When Pd7Li (Fm-3m) (on the lattice of Pd7Ni) is calculated with GGA-PBEsol, the softest optical mode frequency at q = 0 (negative if unstable) is 99.21 cm^-1.